First-principles data

Compound; Space group; Method; n-type DOS effective mass [mₑ]; Electron effective density of states (Nc) at room temperature [per cm³]; CB1–CB2 separation [eV]; mh* [mₑ]; Hole density-of-states effective mass [mₑ]; NV (300 K) [per cm³]
ordered Hg0.5Cd0.5At2; #115; r2SCAN+rVV10; 0.14; 1.4e+18; 1.69; 0.98; 2.0; 7e+19